Calculated properties

BiLi₂LuTe₄ in P2/m by r2SCAN -> conventional cell volume 232.2 Å³, number of formula units Z 1
BNiRu₂Sc in P4/mmm by r2SCAN -> volume of the conventional unit cell 64.75 Å³, number of formula units Z 1, volume per atom 12.95 Å³
N₃OV₄ in Pm3̄m by r2SCAN -> unit cell volume 69.62 Å³, number of atoms in the cell 8, volume per atom 8.703 Å³
AlCu₂Ti in P4/mmm by PBEsol -> volume of the conventional unit cell 53.42 Å³, number of atoms in the cell 4
Cs2Zn3TeS3 in Cc by r²SCAN+rVV10 -> cell volume 989.3 Å³, number of atoms in the cell 36
InVO4 in Cmcm by PET-OMat-S+D3(BJ) (machine-learned potential) -> volume of the conventional unit cell (24 atoms) 335.0 Å³, volume per atom 13.96 Å³
ZnBe2N2 in Amm2 by HSE06 -> conventional cell volume (Z = 2) 91.80 Å³, volume per atom 9.180 Å³
NiSc in Pm3̄m by r2SCAN -> conventional cell volume (Z = 1) 31.14 Å³, volume per atom 15.57 Å³
Cd₃Se₂Te₂Zn in Amm2 by r²SCAN+rVV10 -> conventional cell volume 476.4 Å³, number of formula units Z 2, volume per atom 29.78 Å³
MgO₃Sn in Cmcm by r2SCAN -> unit cell volume (Z = 4) 216.3 Å³
NiAs-type IrSn by BEEF-vdW -> unit-cell volume (4 atoms) 80.86 Å³
Fe2W2O9 in I4/m by r²SCAN+U -> unit cell volume 574.1 Å³, number of atoms in the cell 26, volume per atom 22.08 Å³